Simulation summary

| formula | space group | system | method | remark | result | experiment |
|---|---|---|---|---|---|---|
| Mo2WSe2S4 | P3m1 | - | r2SCAN | - | powder d_eff 5.51 pm/V; maximum SHG coefficient d for parallel pump and harmonic polarizations 8.07 pm/V; Miller δ 0.005 pm/V | - |
| V4Bi3GdO16 | C222 | - | r2SCAN | - | density of states effective mass for electrons 8.1 m0; effective density of states in the conduction band at 300 K 5.7e+20 cm⁻³; gap to the next-higher conduction band in the same spin channel 0.04 eV; separation between Ec↑ and Ec↓ 0.00 eV; hole eff. mass 1.8 m0; effective hole mass for density of states calculations 3.3 m0 | - |
| CuPd2Ni2 | I4/mmm | - | r2SCAN | - | net magnetic moment μ 0.4 μB/atom | - |
| Mg4PtSn | C2/c | - | r2SCAN | - | single-crystal elastic constant C44 19.9 GPa; single-crystal elastic constant C55 19.0 GPa; single-crystal elastic constant C66 8.8 GPa; single-crystal elastic constant C15 9.0 GPa; single-crystal elastic constant C25 -10.5 GPa; single-crystal elastic constant C35 -25.1 GPa | - |
| EuCu11SiO16P3 | Cm | - | r²SCANh | the magnetic order is undecided | net magnetic moment μ 0.2 μB/atom | - |
| FeRbO2 | P6_322 | - | r²SCAN+U | - | net magnetic moment μ 0.0 μB/atom | - |
| Ge8Te7Se | R3m | conduction-band electrons | r²SCAN + SOC | The undoped crystal's own electrons and holes change the coefficient by 10 μV/K or more up to 10¹⁹ per cm³ at 600 K and up to 10¹⁹ at 900 K, and the second set's often at heavier doping and lower temperature too. Those values, of which some even have their sign reversed, hang on the gap, and on giving electrons and holes the same relaxation time. r2SCAN usually makes a gap too narrow. HSE06 gives these bands a gap of 0.52 eV | maximum PF/τ at 300 K with a Seebeck coefficient of at least 100 μV/K in magnitude 2.7 ×10¹⁰ W/(m K² s) | - |
| CaSrPI | R3m | - | r²SCAN+rVV10 | - | cell volume per atom 32 Å3/atom | - |
| CuTl2F8 | C2/m | - | r2SCAN | - | net magnetic moment μ 0.0 μB/atom | - |
| Zn2HgCdTe4 | Pm | biaxial ε∥ = +1.2%, (001) plane | r²SCANh | - | calculated min. direct gap 1.198 eV | - |
| CuTe2Br | P21/c | electrons | HSE06 + SOC | - | S at carrier concentration 1e+18 cm⁻³ and T = 600 K -626 μV K⁻¹; S at carrier concentration 1e+19 cm⁻³ and T = 600 K -430 μV K⁻¹; S at carrier concentration 1e+20 cm⁻³ and T = 600 K -246 μV K⁻¹; S at carrier concentration 1e+21 cm⁻³ and T = 600 K -87 μV K⁻¹ | - |
| hexagonal MnNiGa | P63/mmc | - | r²SCAN+DMFT at 600 K with a fixed double counting | - | percentage of magnetic-ion-derived states at the poorer edge of the DMFT gap Eg, reported as 0 if Eg is zero or set by a wide band 0.00 %; site-averaged persistent magnetic moment μ_Mn in DMFT 3.26 μB | - |
| Ti2NbFe | P4/mmm | - | r2SCAN | - | width of the hyperbolic region 0.00 eV; average interband ε₂ between 800 and 2500 nm 48 | - |
| Ti3S | Cmcm | - | PBEsol | - | lowest ω_opt(Γ) (< 0 if imaginary) 140.2 cm^-1 | - |
| SnRhNb half-Heusler | - | - | HSE06 + SOC | - | intrinsic Seebeck coefficient at 900 K -294 μV K⁻¹ | - |
| Rh2NiZr3 | Cmmm | - | r2SCAN | - | 4d orbital population per Zr atom (occupied states) 3.0; barycentre of the filled part of the Zr 4d band referenced to the Fermi energy -2.81 eV; 3d orbital population per Ni atom (occupied states) 8.8; barycentre of the filled part of the Ni 3d band referenced to the Fermi energy -2.13 eV; 4d orbital population per Rh atom (occupied states) 8.3; barycentre of the filled part of the Rh 4d band referenced to the Fermi energy -3.29 eV | - |
| Al4Ga2PtY | P4/mmm | - | r2SCAN | - | shear modulus G 55.6 GPa; Young's modulus E 142 GPa; negative ratio of transverse to axial strain 0.27; mass per unit volume 6.07 g/cm^3; bulk modulus −V(∂P/∂V) 105 GPa; elastic anisotropy index Aᵁ 0.30 | - |
| szmikite (MnSO4·H2O) | - | - | r²SCAN+U shifted to the HSE06 gap | - | 589 nm refractive index for polarization 49° off the c-axis 1.59; refractive index nb at 589 nm 1.61; refractive index at 589 nm in a direction 24° from the a axis 1.65 | refractive index 1.595 (szmikite, at 589 nm) |
| In2Pt8Sb | P4/mmm | - | r2SCAN | - | avg. Bader charge (Pt) -0.41 e; avg. Bader charge (In) 1.16 e; avg. Bader charge (Sb) 0.94 e | - |
| vanadinite (V3Pb5O12Cl) | - | - | r2SCAN | - | 2p orbital population per O atom (occupied states) 4.8; mean energy of the filled oxygen 2p states measured from the valence band edge -2.57 eV; 3p orbital population per Cl atom (occupied states) 5.5; mean energy of the filled chlorine 3p states measured from the valence band edge -1.70 eV | - |
| Ga3Mn4Y2C3 | C2 | - | r2SCAN | - | orbital-resolved DOS at EF for Y 4d (eV⁻¹ per Y atom) 0.33; orbital-resolved DOS at EF for Mn 3d (eV⁻¹ per Mn atom) 0.52; orbital-resolved DOS at EF for Ga 4s (eV⁻¹ per Ga atom) 0.023; orbital-resolved DOS at EF for Ga 4p (eV⁻¹ per Ga atom) 0.16; orbital-resolved DOS at EF for C 2p (eV⁻¹ per C atom) 0.14 | - |
| ZnN2H4Te | P2_1 | - | r²SCAN+D4 | - | enthalpy of formation -0.2 eV per atom | - |
| Al5InSrBa4 | P-6m2 | - | r2SCAN | - | absorption cross section per particle volume (C_abs/V) for a small sphere immersed in water, 400 to 700 nm 18 μm²/μm³; absorption cross section per particle volume (C_abs/V) for a small sphere immersed in water, 700 to 1350 nm 7.0 μm²/μm³ | - |
| InSbF6 | C2/m | - | PBEsol | - | a-axis length 10.15 Å; cell parameter along the b axis 6.033 Å; c-axis length 5.865 Å; mass per unit volume 3.967 g/cm^3; mean distance to the closest neighbouring atom 2.100 Å; conventional unit-cell parameter β 125.2 ° | - |
| Mn3CaSiGe3O12 | R-3 | - | LDA+U | not the ground state | net magnetic moment μ 0.8 μB/atom | - |
| Ca6La3SrBa2 | I4mm | - | optB88-vdW | doubtful: it relaxed to a cell whose proportions differ from the given one's by over 8% | cell volume per atom 41 Å3/atom | - |
| PtMn2Cr | P4/mmm | - | r2SCAN | - | real part of the relative permittivity at 633 nm 4.3; imaginary part of the dielectric constant at a wavelength of 633 nm 31 | - |
| Al8CuWTi2 | Amm2 | Ga at the Al position (next to 8 Al, 1 Cu, 2 Ti and 1 W), 1 out of 24 | r2SCAN | - | a-axis length 7.997 Å; cell parameter along the b axis 3.850 Å; c-axis length 11.79 Å; average distance from the dopant site to its 12 nearest neighbors 2.781 Å; volumetric strain based on volume per atom -0.065 % | - |
| Mg2Cd3Se3TeS | Cm | - | r2SCAN | - | calculated electronic band gap 1.3 eV | - |
| O0.6364Zr0.1818Al0.1818 glass | - | Ce at the Zr position, site-averaged | HSE06 | this method missed its lab check; a learned potential made the glass; only 2 of 6 sites gave a value | vertical charge transition level above the VBM, charge +1 to 0 2.23 eV; vertical charge transition level below the CBM, charge +1 to 0 3.07 eV | - |
| RuSr2N3 | C2/c | - | r2SCAN | - | plasma energy 1.62 eV; √⟨v_F²⟩ 1.78 ×10⁵ m/s; ρλ 35.4 ×10⁻¹⁶ Ω m²; plasma frequency along the direction where it is lowest 1.05 eV; maximum plasma energy ħω_p 2.25 eV; resistivity scaling figure of merit ρλ for the best axis 19.0 ×10⁻¹⁶ Ω m² | - |
| La3Pd12Ga | P4/mmm | - | r2SCAN | - | Vzz(Ga) -2.14 ×10²¹ V/m²; asymmetry parameter η of the Ga EFG tensor 0.00; magnitude of the Ga quadrupole coupling constant 8.83 MHz; max. NQR freq. (Ga) 4.41 MHz | - |